DFT results

Formula  Symmetry  Case  observed  Theory  Remark  Result
KSnSb  P63mc  -  -  rev-vdW-DF2  -  formation energy -0.36 eV/atom
NbTaMo2  Cmmm  -  -  DFT-r2SCAN  -  lowest optical phonon at the zone centre (negative if imaginary) 91.28 cm⁻¹
ThNI  P4/nmm  -  -  r2SCAN+rVV10  -  hole mass in the heaviest direction 5.90 mₑ; holes' distance to the next band at their edge 0.00 eV; electrons' least distance to the next band, among the states near their edge 0.55 eV; holes' least distance to the next band, among the states near their edge 0.00 eV; limited density-of-states mass of the electrons 0.73 mₑ
SnSiO4  Cmmm  -  -  DFT-PBEsol  -  shear modulus (Hill average) 128.6 GPa; Young's modulus (Hill average) 327.6 GPa
cobalt triphosphide skutterudite  -  platinum replacing cobalt, on 1 of 8 sublattice sites  -  revPBE  doubtful: it includes the strain energy of another functional's geometry  substitution energy 0.51 eV
Mg8Mn3O11  R-3m  -  -  r2SCAN+U  -  formation energy -2.74 eV/atom
lunar caustic (AgNO3)  R3c  -  AgNO3 (Pbca): density 4.352 g/cm³ (given as specific gravity)  r2SCAN+rVV10  -  density 4.70 g/cm³; energy above competing phases -63 meV/atom; cohesive energy 3.64 eV/atom
K2Dy4Cu4S9  C2/m  -  -  DFT-r2SCAN  -  electronic permittivity 6.50; lowest optical vibration 41 cm⁻¹; highest vibration at Γ, with the longitudinal shift 340 cm⁻¹; frequency of K in step with its own copies 119 cm⁻¹
alpha-titanium  -  -  -  DFT-r2SCAN  -  formation energy 0.02 eV/atom
L12 Pt3Pb  Pm-3m  (111) surface  -  DFT-PBE  -  surface energy 0.90 J/m2
La3AgGeS7  P63  -  -  DFT-r2SCAN  -  static dielectric constant 15.5
SrNI  C2/m  -  -  DFT-r2SCAN  -  net magnetic moment 0.07 μB/atom